## Ca2MnZnSb2F2 (R3m, #160)
DFT (r2SCAN) results
net magnetic moment: 0.00 μB per formula unit

## manganese selenite (MnSeO3) (Ima2, #46)
r²SCAN+U results
net magnetic moment: 0.00 μB per formula unit

## ZrAu4 (I4/m, #87)
DFT (r2SCAN) results
net magnetic moment: 0.00 μB per formula unit

## BaCoF4 (Cmc21, #36)
HSEsol results
remark: in its own antiferromagnetic order
net magnetic moment: 0.00 μB per formula unit

## Ti2Ni3Cu3 (R32, #155)
DFT (r2SCAN) results
net magnetic moment: 0.00 μB per formula unit

## Tl2PbZrSe4 (C2/c, #15)
DFT (r2SCAN) results
net magnetic moment: 0.00 μB per formula unit

## BiSc3S6 (P21/m, #11)
DFT (r2SCAN) results
net magnetic moment: 0.00 μB per formula unit

## La3Y4Ag (P4/mmm, #123)
DFT (r2SCAN) results
net magnetic moment: 0.00 μB per formula unit

## Pr3Pt4 (R-3, #148)
DFT (r2SCAN) results
remark: 4f moments left out
net magnetic moment: 0.00 μB per formula unit

## Sr2InN (Cmcm, #63)
rev-vdW-DF2 results
net magnetic moment: 0.00 μB per formula unit

## Ca3FeO4 (Pm-3m, #221)
rSCAN results
remark: another spin order may be lower
net magnetic moment: 4.0 μB per formula unit

## Ca16CrMo15O48 (P-1, #2)
r²SCAN+U results
net magnetic moment: 2.00 μB per formula unit